Tc2KO2F9 (P2/c, #13) by r²SCAN+rVV10 → J_s 0.12 T
pyroxene ZnCaGe2O6 by r²SCAN shifted to the HSE06 gap → long-wavelength refractive index 1.80, electronic contribution to the dielectric constant 3.26, refractive index at 589 nm 1.83, birefringence Δn at long wavelengths 0.048, birefringence (λ = 589 nm) 0.050, Abbe number 47
CsRb2K(TeO3)2 (P321) by r²SCAN shifted to the HSE06 gap → n_⊥c (λ = 589 nm) 1.77, n_c(589 nm) 1.68
YZr3Al8 (R3m) by DFT (r2SCAN) → J_s 0.023 T, spin polarization at E_F 25 %
CdAuNiSr (R3m, #160), +3% biaxial strain in the (11-20) plane by DFT (r2SCAN) → lowest ω_opt(Γ) (< 0 if imaginary) 65.77 cm-1
ordered Ge0.75Si0.25 (P3m1, #156), -1% biaxial strain in the (0001) plane by AM05 → elastic strain energy 2.522 meV per atom, half-trace of the in-plane stress tensor (compression negative) -1.851 GPa
AuKS2 (P4/mbm, #127) by DFT-PBEsol → bulk elastic modulus 27 GPa
Nb2ZnBa3O9 (P-3m1, #164), substitutional lanthanum on the barium site, site 1a at 0 0 0 by r²SCAN with HSE06 band edges (remark: further charges may be stable) → number of unpaired electrons in the +1 charge state 0.00, number of unpaired electrons in the 0 charge state 1
Ru4Sc11 (Fm-3m, #225) by DFT (r2SCAN) → pressure derivative of the highest mode frequency 3.1 cm-1/GPa, −∂ln ν/∂ln V for the topmost phonon mode 1.05, min. Grüneisen γ (modes ≥ 50 cm-1) 0.69, modulus of volume elasticity 97 GPa
Cr23C6 (Fm-3m, #225), substitutional rhenium on the chromium site (12-fold site), 1 in 23 by DFT-PBEsol → substitutional energy 0.6 eV
Mg14CaSb (Amm2, #38) by DFT (r2SCAN) → V_zz at the Ca nucleus 0.68 ×10²¹ V/m², electric field gradient asymmetry η at the calcium nucleus 0.18, magnitude of the Ca quadrupole coupling constant 0.670 MHz, highest pure quadrupole resonance frequency of calcium 0.143 MHz, V_zz at the Sb nucleus -17.7 ×10²¹ V/m², electric field gradient asymmetry η at the antimony nucleus 0.82
4H-SiC, defect pair of substitutional arsenic on the silicon site and an interstitial oxygen atom by DFT (r2SCAN) → metastable (+1/0) donor level above the valence band 2.49 eV, metastable (0/-1) acceptor level above the valence band 0.89 eV
KCrSn2Br8 (P-1) by r²SCAN+U+rVV10 → 3p orbital population per K atom (occupied states) 6.0, DOS-weighted average of E − E_VBM over occupied K 3p states -12.77 eV, 3d orbital population per Cr atom (occupied states) 4.5, DOS-weighted average of E − E_VBM over occupied Cr 3d states -2.56 eV, 5s orbital population per Sn atom (occupied states) 1.9, DOS-weighted average of E − E_VBM over occupied Sn 5s states -4.82 eV
Ba2K4GeP4 (Cc, #9) by r²SCAN+rVV10 → shortest Ge–P distance 2.37 angstrom, shortest K–P distance 3.18 angstrom, shortest Ba–P distance 3.23 angstrom
MoSnSe4 (Cm, #8), free-standing 2D crystal, 1 layer by DFT (LDA) → N(E) within ~0.2 eV of E_F 0.413 states/eV per atom
BiAl2As (I-42d, #122) by HSE06 + SOC → intrinsic Seebeck coefficient at 600 K with DOS scattering -865 uV/K, intrinsic Seebeck coefficient at 900 K with DOS scattering -547 uV/K